| crystal | space group | case | method | remark | result |
|---|---|---|---|---|---|
| C16H6O8Pb2 | C2/m, no. 12 | C vacancy, on the 4i (0.2, 0, 0.66) site | DD-RSH-CAM | further charges may be stable | transition level above valence band (+1/0) 0.72 eV; transition level below conduction band (+1/0) 3.44 eV; transition level above valence band (0/-1) 3.59 eV; transition level below conduction band (0/-1) 0.57 eV; transition level above valence band (-1/-2) 3.98 eV; transition level below conduction band (-1/-2) 0.18 eV |
| BiCrSe3 | P21/m | - | r²SCAN+rVV10 | - | hole mass (at 2° from [10−1]) 0.30 m_e; hole mass (at 16° from [101]) 1.1 m_e; hole mass (along b) 1.1 m_e |
| LuSbI6 | C2, no. 5 | free-standing 2D crystal, 2-layer | HISS | - | theoretical band gap 3.52 eV |
| Sc2(SeO3)(SeO4)(TeO3) | P21/c, no. 14 | - | r²SCAN | - | nearest neighbours (Se–O) 1.63 Å; nearest neighbours (Te–O) 1.84 Å; nearest neighbours (Sc–O) 1.99 Å |
| VCoRh2 | P4/mmm, no. 123 | - | r²SCAN | - | mean spins with what they induce (V) 0.65 μB; mean spins with what they induce (Co) 2.24 μB |
| PtZn2 | Immm, no. 71 | - | r²SCAN | - | mean Bader basin volume (Pt) 19.4 Å³; mean Bader basin volume (Zn) 11.4 Å³ |
| La5RuPt2 | C2/m, no. 12 | - | r²SCAN | - | electrons per atom (filled shells, La 5d) 2.0; band centre from the Fermi level (filled shells, La 5d) -2.06 eV; electrons per atom (filled shells, La 4f) 0.2; band centre from the Fermi level (filled shells, La 4f) -2.13 eV; electrons per atom (filled shells, Ru 4d) 7.4; band centre from the Fermi level (filled shells, Ru 4d) -2.06 eV |
| MoCr2Si6 | C222, no. 21 | at a temperature of 300 K | r²SCAN | - | cubic forces at classical thermal displacements percent of harmonic 11; four phonon percent of heat carrying phonons scattering 4; tunnelling percent of conductivity 1 |